{"formula": "InS4Sc2", "sg": "Fd-3m, No. 227", "xc": "r²SCAN", "unit cell volume (Z = 8) [Å³]": 1266}